First-principles data

Crystal	Symmetry	System	experiment	Functional	Remark	Result
AgBaPt	P-6m2, No. 187	-	-	r²SCAN	-	average net Bader charge per Ba atom 1.34 e; average net Bader charge per Pt atom -1.05 e; average net Bader charge per Ag atom -0.29 e
HfSSe5Ti2	P3m1, No. 156	-	-	r2SCAN+D3(BJ)	-	mass density 5.743 g/cm^3; ⟨dNN⟩ 2.560 Å; lattice constant a 3.593 Å; unit-cell parameter c 18.14 Å; average nearest-neighbor distance at the 6-coordinate Ti site 2.559 Å
Sr6Ta2O11	P1	-	-	r²SCAN	-	refractive index with the optical electric field at polar angle 85° from the z-axis and azimuthal angle −38° from the x-axis 1.891; refractive index with the optical electric field at polar angle 78° from the z-axis and azimuthal angle 53° from the x-axis 1.908; refractive index with the optical electric field at polar angle 13° from the z-axis and azimuthal angle −151° from the x-axis 1.912
Mo3Te8V	Pmm2, No. 25	-	-	r²SCAN	-	DOS within ~0.4 eV of EF 0.341 states/eV per atom; spin polarization around the Fermi energy -11.54 %; largest local magnetic moment (spin contribution) 1.249 μB
Cr2O8PbTl2	R-3m, No. 166	conduction-band electrons	-	HSE06+SOC	-	thermopower at 600 K for a doping level of 1e+18 cm⁻³ -659 uV/K; thermopower at 600 K for a doping level of 1e+19 cm⁻³ -460 uV/K; thermopower at 600 K for a doping level of 1e+20 cm⁻³ -263 uV/K; thermopower at 600 K for a doping level of 1e+21 cm⁻³ -88 uV/K
MnPd2Te3	P21/m	-	-	r2SCAN+rVV10	-	average net Bader charge per Mn atom 0.93 e; average net Bader charge per Pd atom -0.31 e; average net Bader charge per Te atom -0.10 e
CdGe2Na2S6	Cc, No. 9	-	-	PBE+D3	-	E_f -0.71 eV atom⁻¹
CuO12V5	C2/m, No. 12	-	-	r²SCAN	-	largest atomic magnetic moment 0.94 μB; net magnetization 0.13 T
In2Mg2SrZn2	R-3m, No. 166	(11-20) surface plane, slab thickness = 11.5 Å	-	r²SCAN	doubtful	DOS within ~0.2 eV of EF 0.424 states/eV per atom
RuRhAlSi	F-43m	(110) surface, 6.2 Å film	-	HSE06	doubtful: it includes the strain energy of another functional's geometry	surface energy per unit area 1.92 J/m^2
In2Sc3Ti3	Pm, No. 6	-	-	r²SCAN	-	ωp 1.90 eV; vF,rms 2.49 ×10⁵ m/s; resistivity–mean free path product (ρλ) 36.8 ×10⁻¹⁶ Ω m²; min. plasma freq. 1.68 eV; maximum plasma frequency 2.06 eV; ρ × λ (best axis) 30.2 ×10⁻¹⁶ Ω m²
CoF8Y2	C2/m, No. 12	-	-	r2SCAN+U	-	elastic constant C11 202 GPa; elastic constant C12 29.7 GPa; elastic constant C13 77.2 GPa; elastic constant C22 204 GPa; elastic constant C23 56.2 GPa; elastic constant C33 100 GPa
Cl2Fe	C2/m, No. 12	-	Cl2Fe (R-3m): bulk modulus 35.3 GPa; Cl2Fe (lawrencite, R-3m): density 3.1 g/cm³	r2SCAN+U+rVV10	-	elastic shear modulus 10.0 GPa; tensile modulus 26.7 GPa; Poisson coefficient 0.33; mass density 3.26 g/cm^3; bulk modulus B 22.2 GPa; universal elastic anisotropy (AU) 4.6
Au3SiY4	Pmm2, No. 25	-	-	r²SCAN	-	absorption cross section per particle volume (C_abs/V) for a small sphere immersed in water, 400 to 700 nm 26 μm²/μm³; absorption cross section per particle volume (C_abs/V) for a small sphere immersed in water, 700 to 1350 nm 6.0 μm²/μm³
GeSe on Sb2Te2Se	-	-	-	r2SCAN+rVV10 with HSE06 band edges	-	electron barrier from Sb2Te2Se into GeSe 1.264 eV
Hf2LaPd9	P4/mmm, No. 123	-	-	r²SCAN	-	nearest-neighbour Hf–Pd distance 2.77 Å; first-neighbor distance r(Pd–Pd) 2.80 Å; nearest-neighbour La–Pd distance 2.87 Å
CdReO4F	C2/m	-	-	r²SCAN	-	VB1–VB2 splitting 0.01 eV
Ca2Cu2S5U	C2/m, No. 12	-	-	r²SCAN	-	electron m* at 8° relative to the a–b plane normal 2.5 m_e; electron effective mass at 8° from the a axis 4.6 m_e; effective mass of electrons along the crystallographic b axis 5.1 m_e
BiFeIn2O6	R3, No. 146	-	-	r2SCAN+U	without LO-TO splitting	highest Γ-point phonon frequency 597 cm^-1
CdCr2O6V	R3, No. 146	uniaxially strained by +2% along [11-20]	-	HSE06	-	total magnetic moment per atom 0.70 μ_B/atom
GdI6KRb2	C2, No. 5	-	-	r2SCAN+rVV10	-	Gd magnetic moment 7.01 μB
monoclinic As2Se3	P21/c	at 300 K	-	r2SCAN+rVV10	-	median phonon group velocity (heat-carrying modes, minimum-κ direction) 1.0 km/s; τ_median of heat carriers along the axis of smallest κ 17 ps
C2GeTi4Zn	P-6m2, No. 187	-	-	r²SCAN	-	ε1 at 633 nm -2.1; imaginary part of the dielectric constant at a wavelength of 633 nm 19
F11I2Sb2	C2, No. 5	-	-	r2SCAN+rVV10	-	F 2p PDOS per atom integrated over occupied states 5.6; barycentre of the filled part of the F 2p band referenced to the Fermi energy -4.09 eV